InAl2Ge2 (space group P-3m1, no. 164); r2SCAN; absorption of a small sphere in water (400 to 700 nm): 8.1 μm²/μm³; absorption of a small sphere in water (700 to 1350 nm): 4.0 μm²/μm³
Sc2IrSi2 (space group C2/m, no. 12); r2SCAN; absorption of a small sphere in water (400 to 700 nm): 13 μm²/μm³; absorption of a small sphere in water (700 to 1350 nm): 5.8 μm²/μm³
Ba2AuZnGe2 (space group P-6m2); r2SCAN; absorption of a small sphere in water (400 to 700 nm): 21 μm²/μm³; absorption of a small sphere in water (700 to 1350 nm): 5.7 μm²/μm³
Sr2Rh2Ga (space group Immm, no. 71); r2SCAN; absorption of a small sphere in water (400 to 700 nm): 20 μm²/μm³; absorption of a small sphere in water (700 to 1350 nm): 7.5 μm²/μm³
Y3Ag2Si4 (space group C2/m, no. 12); r2SCAN; absorption of a small sphere in water (400 to 700 nm): 16 μm²/μm³; absorption of a small sphere in water (700 to 1350 nm): 6.1 μm²/μm³
In4BiTe2 (space group C2/m, no. 12); r²SCAN+rVV10; absorption of a small sphere in water (400 to 700 nm): 15 μm²/μm³; absorption of a small sphere in water (700 to 1350 nm): 6.6 μm²/μm³
KTi6S8 (space group P-3); r2SCAN; absorption of a small sphere in water (400 to 700 nm): 26 μm²/μm³; absorption of a small sphere in water (700 to 1350 nm): 9.8 μm²/μm³
La2Ni9Al16 (space group Immm, no. 71); r2SCAN; absorption of a small sphere in water (400 to 700 nm): 14 μm²/μm³; absorption of a small sphere in water (700 to 1350 nm): 5.9 μm²/μm³
Y5ZnSi2 (space group I4/mcm, no. 140); r2SCAN; absorption of a small sphere in water (400 to 700 nm): 24 μm²/μm³; absorption of a small sphere in water (700 to 1350 nm): 7.5 μm²/μm³
La3MgCo (space group C2/m, no. 12); r2SCAN; absorption of a small sphere in water (400 to 700 nm): 17 μm²/μm³; absorption of a small sphere in water (700 to 1350 nm): 5.0 μm²/μm³
ordered Hf0.5Zr4.5Sn (space group P4/mmm, no. 123); r2SCAN; absorption of a small sphere in water (400 to 700 nm): 15 μm²/μm³; absorption of a small sphere in water (700 to 1350 nm): 4.5 μm²/μm³
Mg2PdPt3Si4 (space group P-4m2, no. 115); r2SCAN; absorption of a small sphere in water (400 to 700 nm): 23 μm²/μm³; absorption of a small sphere in water (700 to 1350 nm): 5.8 μm²/μm³
SrAg7Al5 (space group Imm2); r2SCAN; absorption of a small sphere in water (400 to 700 nm): 15 μm²/μm³; absorption of a small sphere in water (700 to 1350 nm): 3.7 μm²/μm³
Zr5Rh4Cu (space group P4/mmm, no. 123); r2SCAN; absorption of a small sphere in water (400 to 700 nm): 20 μm²/μm³; absorption of a small sphere in water (700 to 1350 nm): 4.7 μm²/μm³
CaMgSn (space group P-62m, no. 189); r2SCAN; absorption of a small sphere in water (400 to 700 nm): 11 μm²/μm³; absorption of a small sphere in water (700 to 1350 nm): 0.75 μm²/μm³
BaSr6Mg6 (space group Immm, no. 71); r2SCAN; absorption of a small sphere in water (400 to 700 nm): 48 μm²/μm³; absorption of a small sphere in water (700 to 1350 nm): 5.7 μm²/μm³
YMgSc4Se8 (space group R3m); r²SCAN+rVV10; absorption of a small sphere in water (400 to 700 nm): 2.2 μm²/μm³; absorption of a small sphere in water (700 to 1350 nm): 1.7 μm²/μm³
Zr3Ga3Al (space group C2/m, no. 12); r2SCAN; absorption of a small sphere in water (400 to 700 nm): 14 μm²/μm³; absorption of a small sphere in water (700 to 1350 nm): 5.9 μm²/μm³
CaScTaIr2 (space group I-4m2, no. 119); r2SCAN; absorption of a small sphere in water (400 to 700 nm): 16 μm²/μm³; absorption of a small sphere in water (700 to 1350 nm): 7.1 μm²/μm³
HfZrMo4 (space group F-43m); r2SCAN; absorption of a small sphere in water (400 to 700 nm): 8.8 μm²/μm³; absorption of a small sphere in water (700 to 1350 nm): 2.7 μm²/μm³
LuNiSi3 (space group Cmmm, no. 65); r2SCAN; absorption of a small sphere in water (400 to 700 nm): 12 μm²/μm³; absorption of a small sphere in water (700 to 1350 nm): 5.5 μm²/μm³
LaMgIrO6 (space group P312, no. 149); r2SCAN; absorption of a small sphere in water (400 to 700 nm): 29 μm²/μm³; absorption of a small sphere in water (700 to 1350 nm): 2.9 μm²/μm³
YSb2 (space group Cmce, no. 64); r²SCAN+rVV10; absorption of a small sphere in water (400 to 700 nm): 16 μm²/μm³; absorption of a small sphere in water (700 to 1350 nm): 5.7 μm²/μm³
Ta8W (space group I4/mmm, no. 139); r2SCAN; absorption of a small sphere in water (400 to 700 nm): 17 μm²/μm³; absorption of a small sphere in water (700 to 1350 nm): 4.9 μm²/μm³
MgCu2In (space group Fm-3m, no. 225); r2SCAN; absorption of a small sphere in water (400 to 700 nm): 9.0 μm²/μm³; absorption of a small sphere in water (700 to 1350 nm): 6.9 μm²/μm³
TbAl3 (space group R-3m); r2SCAN; absorption of a small sphere in water (400 to 700 nm): 10 μm²/μm³; absorption of a small sphere in water (700 to 1350 nm): 4.2 μm²/μm³
LaScPt2Sn2 (space group P-3m1, no. 164); r2SCAN; absorption of a small sphere in water (400 to 700 nm): 16 μm²/μm³; absorption of a small sphere in water (700 to 1350 nm): 7.2 μm²/μm³
Ru3Ir (space group P63/mmc, no. 194); r2SCAN; absorption of a small sphere in water (400 to 700 nm): 5.5 μm²/μm³; absorption of a small sphere in water (700 to 1350 nm): 3.1 μm²/μm³
fcc Ho; r2SCAN; absorption of a small sphere in water (400 to 700 nm): 19 μm²/μm³; absorption of a small sphere in water (700 to 1350 nm): 6.2 μm²/μm³
La6PtZn5 (space group Cmmm, no. 65); r2SCAN; absorption of a small sphere in water (400 to 700 nm): 21 μm²/μm³; absorption of a small sphere in water (700 to 1350 nm): 5.4 μm²/μm³
Ca2RuCu3Ga4 (space group P-4m2, no. 115); r2SCAN; absorption of a small sphere in water (400 to 700 nm): 20 μm²/μm³; absorption of a small sphere in water (700 to 1350 nm): 4.1 μm²/μm³
Zr2SbS (space group R3m); r2SCAN; absorption of a small sphere in water (400 to 700 nm): 15 μm²/μm³; absorption of a small sphere in water (700 to 1350 nm): 5.3 μm²/μm³